Crystal & Symmetry & System & Functional & Remark & Result \\
\hline
orthorhombic CoInAgCu2 & No. 63 & - & PBEsol+DMFT & - & electronic heat capacity coefficient γ 45.000 mJ/(mol K²) \\
Pb3Nb2ZrO9 & P-3m1 & - & PBEsol+DMFT & - & electronic heat capacity coefficient γ 16.08 mJ/(mol K²) \\
TaSe5 & Cmcm & - & r2SCAN+rVV10 & - & energy above hull 74 meV/atom; cohesive energy 4.08 eV/atom; states at Fermi level 0.24 per eV per atom; unenhanced Sommerfeld coefficient 3.42 mJ/(mol K²); density 6.42 g/cm³; formation energy with spin-orbit coupling -0.431 eV/atom \\
amorphous Sn76Ga24 oxide & - & - & r2SCAN+rVV10 & a learned potential made the glass & vibrational entropy at 300 K 2.31 k_B per atom; zero-point energy 69.7 meV/atom \\
triclinic AgAu12In6 & No. 2 & - & r²SCAN & - & energy above hull 45 meV/atom; cohesive energy 3.21 eV/atom; states at Fermi level 0.33 per eV per atom; unenhanced Sommerfeld coefficient 14.6 mJ/(mol K²); density 13.82 g/cm³; formation energy with spin-orbit coupling -0.144 eV/atom \\
Sc5As2 & C2/c & - & r²SCAN & - & energy above hull 38 meV/atom; cohesive energy 4.61 eV/atom; states at Fermi level 0.80 per eV per atom; unenhanced Sommerfeld coefficient 13.16 mJ/(mol K²); density 4.15 g/cm³ \\
trigonal AlThI & No. 164 & - & r2SCAN+rVV10 & - & energy above hull 0.0 meV/atom; cohesive energy 4.77 eV/atom; states at Fermi level 0.38 per eV per atom; unenhanced Sommerfeld coefficient 2.73 mJ/(mol K²); density 6.83 g/cm³; formation energy with spin-orbit coupling -0.917 eV/atom \\
orthorhombic Ba2Pt2Zn & No. 43 & - & r²SCAN & - & energy above hull 46 meV/atom; cohesive energy 4.14 eV/atom; states at Fermi level 0.42 per eV per atom; unenhanced Sommerfeld coefficient 4.95 mJ/(mol K²); density 9.33 g/cm³; formation energy with spin-orbit coupling -0.717 eV/atom \\
(0 0 1) tetragonal Ni8Al surface & No. 139 & 5.2 Å thick layer & PBEsol+DMFT & - & electronic heat capacity coefficient γ 237.06 mJ/(mol K²) \\
cubic ordered LaSe0.25S0.75 & No. 221 & - & r2SCAN+rVV10 & - & energy above hull 17 meV/atom; cohesive energy 6.01 eV/atom; states at Fermi level 0.58 per eV per atom; unenhanced Sommerfeld coefficient 2.74 mJ/(mol K²); density 5.84 g/cm³ \\
rhombohedral YInSe2 & No. 160 & - & r2SCAN+rVV10 & - & isochoric heat capacity (50 K) 50.0 J/(mol K); isochoric heat capacity (100 K) 79.6 J/(mol K); isochoric heat capacity (200 K) 93.6 J/(mol K); isochoric heat capacity (298 K) 96.8 J/(mol K); isochoric heat capacity (600 K) 99.2 J/(mol K); isochoric heat capacity (1000 K) 99.6 J/(mol K) \\
monoclinic Nb2V4Zn3C3 & No. 15 & - & r²SCAN & - & energy above hull 0.0 meV/atom; cohesive energy 5.39 eV/atom; states at Fermi level 0.41 per eV per atom; unenhanced Sommerfeld coefficient 11.5 mJ/(mol K²); density 7.00 g/cm³ \\
hexagonal ordered Ba0.5Ca0.5Pt4B & No. 191 & - & r²SCAN & - & energy above hull 0.0 meV/atom; cohesive energy 5.88 eV/atom; states at Fermi level 0.43 per eV per atom; unenhanced Sommerfeld coefficient 6.12 mJ/(mol K²); density 14.55 g/cm³; formation energy with spin-orbit coupling -0.688 eV/atom \\
trigonal Sn3VS3Se5 & No. 156 & - & PBEsol+DMFT & - & electronic heat capacity coefficient γ 26.59 mJ/(mol K²) \\
Sc3Ge7 & Cmmm & - & r2SCAN, harmonic & - & ratio of the lowest phonon gap's upper edge to its lower (1 if there is no gap) by r2SCAN 1; zero-point energy by r2SCAN 29.0 meV per atom; vibrational entropy at 298 K by r2SCAN 346 J/(mol K) \\
Sc3Ir5B2 & P4/mbm & - & r²SCAN & - & energy above hull 0.0 meV/atom; cohesive energy 6.97 eV/atom; states at Fermi level 0.14 per eV per atom; unenhanced Sommerfeld coefficient 3.3 mJ/(mol K²); density 13.29 g/cm³; formation energy with spin-orbit coupling -0.942 eV/atom \\